{"formula": "CoMoPt2", "sg": "Cmcm", "xc": "DFT-PBEsol", "remark": "other calculations of this phase find no net moment", "magnetic moment [μB/formula unit]": 0.73}